Computed values

| compound | functional | VBO (GaN − SiC) [eV] | observed |
|---|---|---|---|
| cubic GaN(110) grown on SiC(110) [F-43m] | r²SCAN+rVV10 with HSE06 band edges | -0.87 | the interface of SiC with GaN: valence band offset 1.02 eV (in size, on 6H-SiC, type-II) |